Calculated properties

With r2SCAN+rVV10, we obtain for NaGeAs (space group R3m, no. 160) an electron density-of-states effective mass of 0.98 mₑ, a m*e along the lightest axis of 0.22 mₑ, a heaviest principal electron mass of 0.54 mₑ, a splitting between the lowest and next conduction bands at the conduction band minimum of 1.79 eV, a density of states effective mass of holes mdh of 2.31 mₑ and a hole effective mass in the lightest direction of 0.14 mₑ.

With r2SCAN+U+rVV10, we obtain for InCrO3 (space group R3c, no. 161) an electron density-of-states effective mass of 0.25 mₑ, a closest approach in energy of the next band to the lowest conduction band in the vicinity of the CBM of 0.46 eV, a m*e along the lightest axis of 0.38 mₑ, a heaviest principal electron mass of 0.42 mₑ, a splitting between the lowest and next conduction bands at the conduction band minimum of 0.57 eV and a density of states effective mass of holes mdh of 5.50 mₑ.

With DFT (r2SCAN), we obtain for ZnSc2S4 thiospinel an electron density-of-states effective mass of 0.31 mₑ, a m*e along the lightest axis of 0.33 mₑ, a heaviest principal electron mass of 0.33 mₑ, a splitting between the lowest and next conduction bands at the conduction band minimum of 0.93 eV, a density of states effective mass of holes mdh of 1.84 mₑ and a hole effective mass in the lightest direction of 0.79 mₑ.

With r2SCAN+rVV10, we obtain for BaIn2Br4 (space group Pmn21, no. 31) an electron density-of-states effective mass of 1.14 mₑ, a m*e along the lightest axis of 0.26 mₑ, a splitting between the lowest and next conduction bands at the conduction band minimum of 0.51 eV, a density of states effective mass of holes mdh of 1.77 mₑ, a hole effective mass in the lightest direction of 0.39 mₑ and a highest hole effective mass in any crystal direction of 48.8 mₑ.

Calculations on GaSn2TaO8 (space group P2) with DFT (r2SCAN) yield an electron density-of-states effective mass of 0.34 mₑ, a m*e along the lightest axis of 0.33 mₑ, a heaviest principal electron mass of 0.37 mₑ, a splitting between the lowest and next conduction bands at the conduction band minimum of 0.94 eV, a density of states effective mass of holes mdh of 7.52 mₑ and a hole effective mass in the lightest direction of 2.63 mₑ.

Calculations on Nowotny–Juza LiZnN with DFT (r2SCAN) yield an electron density-of-states effective mass of 0.147 mₑ, a m*e along the lightest axis of 0.156 mₑ, a heaviest principal electron mass of 0.156 mₑ, a splitting between the lowest and next conduction bands at the conduction band minimum of 5.00 eV, a density of states effective mass of holes mdh of 2.612 mₑ and a hole effective mass in the lightest direction of 0.872 mₑ.

With r2SCAN+rVV10, we obtain for TlLaSe2 (space group Fd-3m) an electron density-of-states effective mass of 1.13 mₑ, a m*e along the lightest axis of 0.74 mₑ, a heaviest principal electron mass of 0.74 mₑ, a splitting between the lowest and next conduction bands at the conduction band minimum of 0.00 eV, a density of states effective mass of holes mdh of 1.08 mₑ and a hole effective mass in the lightest direction of 0.46 mₑ.

With r2SCAN+rVV10, we obtain for BiBr3 (space group C2/m, no. 12) an electron density-of-states effective mass of 0.91 mₑ, a m*e along the lightest axis of 0.51 mₑ, a heaviest principal electron mass of 3.52 mₑ, a splitting between the lowest and next conduction bands at the conduction band minimum of 0.70 eV, a density of states effective mass of holes mdh of 3.09 mₑ and a hole effective mass in the lightest direction of 1.30 mₑ.

Calculations on YCrS3 (space group Pnma) with DFT (r2SCAN) yield an electron density-of-states effective mass of 0.56 mₑ, a m*e along the lightest axis of 0.36 mₑ, a heaviest principal electron mass of 0.87 mₑ, a splitting between the lowest and next conduction bands at the conduction band minimum of 0.56 eV, a density of states effective mass of holes mdh of 0.67 mₑ and a hole effective mass in the lightest direction of 0.34 mₑ.

With r2SCAN+rVV10, we obtain for In2IBr (space group Pmmn) an electron density-of-states effective mass of 0.40 mₑ, a m*e along the lightest axis of 0.16 mₑ, a heaviest principal electron mass of 0.43 mₑ, a splitting between the lowest and next conduction bands at the conduction band minimum of 0.78 eV, a density of states effective mass of holes mdh of 0.57 mₑ and a hole effective mass in the lightest direction of 0.13 mₑ.

With DFT (r2SCAN), we obtain for kyanite-type Al2GeO5 (space group P-1, no. 2) an electron density-of-states effective mass of 0.43 mₑ, a m*e along the lightest axis of 0.43 mₑ, a heaviest principal electron mass of 0.44 mₑ, a splitting between the lowest and next conduction bands at the conduction band minimum of 1.91 eV, a density of states effective mass of holes mdh of 4.87 mₑ and a hole effective mass in the lightest direction of 1.57 mₑ.

With r2SCAN+rVV10, we obtain for BaPb2S3 (space group I4/mmm, no. 139) an electron density-of-states effective mass of 1.01 mₑ, a m*e along the lightest axis of 0.19 mₑ, a heaviest principal electron mass of 2.31 mₑ, a splitting between the lowest and next conduction bands at the conduction band minimum of 0.44 eV, a density of states effective mass of holes mdh of 0.72 mₑ and a hole effective mass in the lightest direction of 0.23 mₑ.